Simulation summary

According to DFT (r2SCAN), Zn3GaAlSe6 [R3] has an rms displacement of Zn along c at 298 K of 0.119 angstrom, a u_rms,⊥c(Zn, 298 K) of 0.115 angstrom, an rms displacement of Ga along c at 298 K of 0.102 angstrom, a u_rms,⊥c(Ga, 298 K) of 0.104 angstrom, an rms displacement of Al along c at 298 K of 0.101 angstrom and a u_rms,⊥c(Al, 298 K) of 0.103 angstrom.

At the DFT (r2SCAN) level, CaY2S4 [No. 62] shows an rms displacement of Ca along the a axis at 298 K of 0.100 angstrom, a root-mean-square displacement of calcium atoms along b at 298 K of 0.096 angstrom, an rms displacement of Ca along c at 298 K of 0.111 angstrom, an rms displacement of Y along the a axis at 298 K of 0.084 angstrom, a root-mean-square displacement of yttrium atoms along b at 298 K of 0.081 angstrom and an rms displacement of Y along c at 298 K of 0.095 angstrom.

According to DFT (r2SCAN), YBiO4 [P21/c] has an rms displacement of O along the a axis at 298 K of 0.090 angstrom, a root-mean-square displacement of oxygen atoms along b at 298 K of 0.086 angstrom and an rms displacement of O along c at 298 K of 0.085 angstrom.

According to DFT (r2SCAN), CaZnSbF [No. 129] has an rms displacement of F along c at 298 K of 0.116 angstrom and a u_rms,⊥c(F, 298 K) of 0.116 angstrom.

At the r2SCAN+rVV10 level, Ba2MnAs2 [No. 72] shows an rms displacement of Ba along the a axis at 298 K of 0.118 angstrom, a root-mean-square displacement of barium atoms along b at 298 K of 0.110 angstrom, an rms displacement of Ba along c at 298 K of 0.107 angstrom, an rms displacement of Mn along the a axis at 298 K of 0.102 angstrom, a root-mean-square displacement of manganese atoms along b at 298 K of 0.109 angstrom and an rms displacement of Mn along c at 298 K of 0.103 angstrom.

At the DFT (r2SCAN) level, BaIrF6 [No. 148] shows an rms displacement of Ba along c at 298 K of 0.097 angstrom, a u_rms,⊥c(Ba, 298 K) of 0.102 angstrom, an rms displacement of Ir along c at 298 K of 0.084 angstrom, a u_rms,⊥c(Ir, 298 K) of 0.087 angstrom, an rms displacement of F along c at 298 K of 0.123 angstrom and a u_rms,⊥c(F, 298 K) of 0.124 angstrom.

According to r2SCAN+U, Sr3MnTiO7 [No. 107] has an rms displacement of Sr along c at 298 K of 0.066 angstrom, a u_rms,⊥c(Sr, 298 K) of 0.076 angstrom, an rms displacement of Mn along c at 298 K of 0.052 angstrom, a u_rms,⊥c(Mn, 298 K) of 0.054 angstrom, an rms displacement of Ti along c at 298 K of 0.069 angstrom and a u_rms,⊥c(Ti, 298 K) of 0.054 angstrom.

According to DFT (r2SCAN), La4Ge3S12 [No. 161] has an rms displacement of La along c at 298 K of 0.118 angstrom, a u_rms,⊥c(La, 298 K) of 0.117 angstrom, an rms displacement of Ge along c at 298 K of 0.097 angstrom, a u_rms,⊥c(Ge, 298 K) of 0.095 angstrom, an rms displacement of S along c at 298 K of 0.111 angstrom and a u_rms,⊥c(S, 298 K) of 0.116 angstrom.

At the r2SCAN+rVV10 level, CuSbAs2 [I-42d] shows an rms displacement of Cu along c at 298 K of 0.111 angstrom, a u_rms,⊥c(Cu, 298 K) of 0.118 angstrom, an rms displacement of Sb along c at 298 K of 0.096 angstrom, a u_rms,⊥c(Sb, 298 K) of 0.101 angstrom, an rms displacement of As along c at 298 K of 0.103 angstrom and a u_rms,⊥c(As, 298 K) of 0.105 angstrom.

According to r2SCAN+rVV10, MgGa2Te4 [P-42m] has an rms displacement of Mg along c at 298 K of 0.124 angstrom, a u_rms,⊥c(Mg, 298 K) of 0.134 angstrom, an rms displacement of Ga along c at 298 K of 0.133 angstrom, a u_rms,⊥c(Ga, 298 K) of 0.119 angstrom, an rms displacement of Te along c at 298 K of 0.124 angstrom and a u_rms,⊥c(Te, 298 K) of 0.122 angstrom.

At the DFT (r2SCAN) level, L10 TiGa [No. 123] shows an rms displacement of Ti along c at 298 K of 0.074 angstrom, a u_rms,⊥c(Ti, 298 K) of 0.070 angstrom, an rms displacement of Ga along c at 298 K of 0.066 angstrom and a u_rms,⊥c(Ga, 298 K) of 0.079 angstrom.

According to DFT (r2SCAN), alpha-Sr3(PO4)2 [R-3m] has an rms displacement of Sr along c at 298 K of 0.074 angstrom, a u_rms,⊥c(Sr, 298 K) of 0.100 angstrom, an rms displacement of P along c at 298 K of 0.067 angstrom, a u_rms,⊥c(P, 298 K) of 0.071 angstrom, an rms displacement of O along c at 298 K of 0.091 angstrom and a u_rms,⊥c(O, 298 K) of 0.105 angstrom.

According to DFT (r2SCAN), Zr2FeNiSb2 [No. 122] has an rms displacement of Sb along c at 298 K of 0.063 angstrom and a u_rms,⊥c(Sb, 298 K) of 0.063 angstrom.

At the r2SCAN+rVV10 level, ordered ZnSnSb0.5P1.5 [No. 5] shows an rms displacement of Sb along the a axis at 298 K of 0.095 angstrom, a root-mean-square displacement of antimony atoms along b at 298 K of 0.095 angstrom, an rms displacement of Sb along c at 298 K of 0.097 angstrom, an rms displacement of P along the a axis at 298 K of 0.093 angstrom, a root-mean-square displacement of phosphorus atoms along b at 298 K of 0.094 angstrom and an rms displacement of P along c at 298 K of 0.094 angstrom.

At the DFT (r2SCAN) level, cristobalite-type BAsO4 [I-4] shows an rms displacement of B along c at 298 K of 0.075 angstrom, a u_rms,⊥c(B, 298 K) of 0.075 angstrom, an rms displacement of As along c at 298 K of 0.068 angstrom, a u_rms,⊥c(As, 298 K) of 0.066 angstrom, an rms displacement of O along c at 298 K of 0.093 angstrom and a u_rms,⊥c(O, 298 K) of 0.083 angstrom.

At the DFT (r2SCAN) level, Ruddlesden-Popper SrLa2Al2O7 [No. 139] shows an rms displacement of O along c at 298 K of 0.081 angstrom and a u_rms,⊥c(O, 298 K) of 0.076 angstrom.

At the r2SCAN+U level, SrV2O5 [Pmmn] shows an rms displacement of O along the a axis at 298 K of 0.087 angstrom, a root-mean-square displacement of oxygen atoms along b at 298 K of 0.088 angstrom and an rms displacement of O along c at 298 K of 0.106 angstrom.

According to DFT (r2SCAN), Er2(C2O4)(HPO3)2·4H2O [No. 2] has an rms displacement of O along the a axis at 298 K of 0.137 angstrom, a root-mean-square displacement of oxygen atoms along b at 298 K of 0.129 angstrom and an rms displacement of O along c at 298 K of 0.126 angstrom.

According to r2SCAN+U, Bi2NiO6 [No. 58] has an rms displacement of Bi along the a axis at 298 K of 0.069 angstrom, a root-mean-square displacement of bismuth atoms along b at 298 K of 0.057 angstrom, an rms displacement of Bi along c at 298 K of 0.063 angstrom, an rms displacement of Ni along the a axis at 298 K of 0.084 angstrom, a root-mean-square displacement of nickel atoms along b at 298 K of 0.058 angstrom and an rms displacement of Ni along c at 298 K of 0.069 angstrom.

According to DFT (r2SCAN), Nb10Ga6C [No. 162] has an rms displacement of Nb along c at 298 K of 0.066 angstrom, a u_rms,⊥c(Nb, 298 K) of 0.062 angstrom, an rms displacement of Ga along c at 298 K of 0.083 angstrom, a u_rms,⊥c(Ga, 298 K) of 0.062 angstrom, an rms displacement of C along c at 298 K of 0.072 angstrom and a u_rms,⊥c(C, 298 K) of 0.068 angstrom.

According to DFT (r2SCAN), CuAuF6 [R-3] has an rms displacement of Cu along c at 298 K of 0.078 angstrom, a u_rms,⊥c(Cu, 298 K) of 0.088 angstrom, an rms displacement of Au along c at 298 K of 0.077 angstrom, a u_rms,⊥c(Au, 298 K) of 0.085 angstrom, an rms displacement of F along c at 298 K of 0.122 angstrom and a u_rms,⊥c(F, 298 K) of 0.120 angstrom.

At the r2SCAN+U level, Cs2VF6 [No. 71] shows an rms displacement of F along the a axis at 298 K of 0.202 angstrom, a root-mean-square displacement of fluorine atoms along b at 298 K of 0.194 angstrom and an rms displacement of F along c at 298 K of 0.189 angstrom.

At the DFT (r2SCAN) level, Cu3PSe3S [No. 8] shows an rms displacement of Se along the a axis at 298 K of 0.099 angstrom, a root-mean-square displacement of selenium atoms along b at 298 K of 0.093 angstrom, an rms displacement of Se along c at 298 K of 0.101 angstrom, an rms displacement of S along the a axis at 298 K of 0.093 angstrom, a root-mean-square displacement of sulfur atoms along b at 298 K of 0.100 angstrom and an rms displacement of S along c at 298 K of 0.091 angstrom.

At the r2SCAN+rVV10 level, SrCaZnAs2 [No. 36] shows an rms displacement of Zn along the a axis at 298 K of 0.091 angstrom, a root-mean-square displacement of zinc atoms along b at 298 K of 0.105 angstrom, an rms displacement of Zn along c at 298 K of 0.117 angstrom, an rms displacement of As along the a axis at 298 K of 0.081 angstrom, a root-mean-square displacement of arsenic atoms along b at 298 K of 0.089 angstrom and an rms displacement of As along c at 298 K of 0.105 angstrom.